1. Sc6SeTe2(010) slab [C2/m, #12], outermost layer Sc6SeTe2, subsurface Sc6SeTe2: r2SCAN outward relaxation of surface Te atoms relative to the slab center 0.11 angstrom, outward relaxation of surface Se atoms relative to the slab center 0.20 angstrom